Simulation summary

We ran r²SCAN on Fe3Al2Ge (P63/mmc) and found that its mean atomic volume is 13.1 A^3/atom.

When In₅SnBi₂ (No. 55) is calculated with r2SCAN+rVV10, the reflectivity at 450 nm is 82 %, the reflectivity at 550 nm is 80 %, the reflectivity at 633 nm is 81 % and the reflectivity at 650 nm is 82 %.

When NaLi₂LaP₂ (No. 164) is calculated with r²SCAN, the average phonon frequency of the Na atoms is 178 cm^-1, the average phonon frequency of the Li atoms is 334 cm^-1, the average phonon frequency of the La atoms is 104 cm^-1 and the average phonon frequency of the P atoms is 215 cm^-1.

We ran r2SCAN with HSE06 band edges on manganese at the tin position (MnSn) in TiSn₇O₁₆ (No. 71) (site 2c at 0.5 0.5 0) and found that its unpaired electron number in the q = 0 state is 3 and its unpaired electron number in the q = -1 state is 4.

We ran HSE06 on carbon at an interstitial site neighboring fluorine at an interstitial site (Cᵢ–Fᵢ) in diamond cubic Si and found that its spin magnetic moment in the 0 charge state is 1 μB and its spin magnetic moment in the -1 charge state is 0 μB.

We ran r²SCAN on TbPdSn (Pnma) and found that its mean atomic volume is 22.1 A^3/atom.

We ran r²SCAN on the (211) IrGa₃₂As₇P₂₄ surface (No. 215) and found that its specific surface energy is 1.13 J/m².

We ran r²SCAN on Cr₂MnIrN (No. 25) and found that its computed Eg (with SOC) is 0.00 eV.

When TaNi₁₅Sb₄ (No. 123) is calculated with r²SCAN, the Ta 5d electron count per atom (filled states) is 4.1, the band center ε_5d − EF of occupied Ta states is -3.85 eV, the Ni 3d electron count per atom (filled states) is 8.9, the band center ε_3d − EF of occupied Ni states is -2.17 eV, the Sb 5s electron count per atom (filled states) is 1.6 and the band center ε_5s − EF of occupied Sb states is -11.11 eV.

We ran r²SCAN on RbCuO2 (Cmcm) and found that its E above hull is 0.0 meV atom⁻¹, its E_coh per atom is 3.72 eV/atom and its crystal density is 3.87 g/cc.

When CaAu4In2 (I4/mmm) is calculated with PET-MAD-S 1.6 (machine-learned potential), the ΔEf is -0.46 eV/atom.

We ran r2SCAN + spin-orbit coupling on n-type carriers in cubic perovskite BaZrO₃ and found that its 300 K Seebeck coefficient when doped to 1e+18 carriers per cubic centimeter is -522 μV/K, its 300 K Seebeck coefficient when doped to 1e+19 carriers per cubic centimeter is -327 μV/K, its 300 K Seebeck coefficient when doped to 1e+20 carriers per cubic centimeter is -156 μV/K and its 300 K Seebeck coefficient when doped to 1e+21 carriers per cubic centimeter is -51 μV/K.

We ran GFN1-xTB (tight binding) on Ag₆Al (No. 12) (remark: doubtful: it relaxed to a cell whose proportions differ from the given one's by over 8%) and found that its mean atomic volume is 18.5 A^3/atom.

When Ni3B (P21/m) is calculated with r²SCAN, the CIE L* is 80, the a* is 4, the b* is 10 and the CIELAB chroma is 11.

When Pd₆CuAg₂ (No. 12) is calculated with r²SCAN, the EFG Vzz (Cu) is 0.64 ×10²¹ V/m², the EFG asymmetry (Cu) is 0.96, the abs(CQ) for Cu is 3.39 MHz, the highest nuclear quadrupole resonance frequency of copper is 1.94 MHz, the EFG Vzz (Ag) is -0.85 ×10²¹ V/m² and the EFG asymmetry (Ag) is 0.49.

We ran r2SCAN+rVV10 with HSE06 band edges on Fd-3m Si(110) on I-42d ZnGeAs2(110) (remark: not checked against measurements) and found that its valence-band offset (Si minus ZnGeAs₂) is -0.40 eV and its conduction-band offset (Si minus ZnGeAs₂) is -0.31 eV.

When Au2InAlS2Se2 (C2) is calculated with PET-OMat-S (machine-learned potential), the mean atomic volume is 26.1 A^3/atom.

When sulfur at the oxygen position (SO) in BiTeO₄ (No. 5) (site 4c at 0.1 0.3 0.36) is calculated with r2SCAN with HSE06 band edges (remark: further charges may be stable), the (4+/0) level relative to the valence band maximum is 1.55 eV and the (4+/0) level's depth below the conduction band minimum is 2.20 eV.

We ran r2SCAN+rVV10 on cubic PbTiO₃ (100) on top of Cu₂ZnSnS₄ (001), fit 2 and found that its work per unit area to separate the interface into two free surfaces is 2.31 J/m² and its closest atomic contact across the interface is 2.07 angstrom.

When MgAl₂GeN₄ (No. 121) is calculated with r²SCAN, the dimensionless Fröhlich hole–LO-phonon coupling strength is 1.9 and the Fröhlich coupling constant αe is 0.68.

We ran r²SCAN on ZrZnGaAl (No. 47) and found that its relative increase in electrical resistivity with temperature at 300 K is 0.38 % per K, its specific electrical resistance at 77 K is 0.87 μΩ·cm, its resistivity of a 8 nm nanowire along the most favorable of the three axes at 300 K is 27 μΩ·cm, its current-weighted carrier mean free path ℓ (300 K) is 22 nm, its Drude relaxation time at 300 K is 21 fs and its κel at 300 K from the Wiedemann–Franz relation is 100 W m-1 K-1.

When Ra₂Au (No. 58) is calculated with r²SCAN, the EFG Vzz (Ra) is 13.0 ×10²¹ V/m² and the EFG asymmetry (Ra) is 0.77.

We ran r2SCAN+rVV10 on TlEu₂Se₃ (No. 71) and found that its net magnetization is 0.89 T and its spin polarization P at the Fermi energy is 86 %.

We ran r2SCAN + spin-orbit coupling on V₂Mn₃CoGa₂ (No. 160) and found that its magnetocrystalline anisotropy K is -0.53 MJ/m³, its magnetocrystalline anisotropy (MCA) is -0.059 meV per magnetic atom and its spin magnetization is 0.84 T.

When Ti₃SnO₇ (No. 11) is calculated with r2SCAN + spin-orbit coupling, the intrinsic thermopower at 900 K is 86 μV/K.

When Sr₆GaN₅ (No. 193) is calculated with r²SCAN, the max. phonon frequency is 656 cm^-1, the average phonon frequency ⟨ω⟩ is 231 cm^-1, the first-moment Debye temperature is 443 K, the maximum phonon gap width Δω_max is 110 cm^-1, the vibrational energy at 0 K is 43.0 meV atom⁻¹ and the isochoric specific heat capacity (298 K) is 0.396 J/(g K).

We ran r²SCAN on Ti₆GaSn₂ (No. 189) and found that its magnetic moment is 0.00 μB per atom.

We ran r²SCAN on Hf₄Fe₃Zn (No. 123) and found that its net spin moment with SOC is 0.65 μB per formula unit.

When HgBeSe₂ (No. 122) is calculated with GW (G0W0 from r2SCAN), the computed band gap Eg is 2.08 eV.

When TmRuGe (Pnma) is calculated with r²SCAN, the unscreened plasma frequency is 3.2 eV, the root mean square electron velocity on the Fermi surface is 0.30 ×10⁶ m/s, the logarithmic average phonon frequency ω_log is 13 meV, the coupling-weighted RMS phonon energy is 16 meV, the electron-phonon coupling constant λ times mean square phonon energy is 160 meV² and the median phonon energy weighted by α²F(ω)/ω is 14 meV.

When SeO2 (P42/mbc) is calculated with r2SCAN+rVV10, the dω_max/dP is -1.4 cm-1/GPa, the Grüneisen parameter of the highest-frequency mode is -0.04, the minimum of −∂ln ωi/∂ln V over modes with ωi ≥ 50 cm-1 is -0.25 and the modulus of volume elasticity is 29 GPa.

We ran SOGGA on Nb₂AuC (No. 166) and found that its N(E) within ~0.2 eV of EF is 0.483 states/eV per atom and its mean carrier speed at the Fermi energy is 4.976 10⁵ m/s.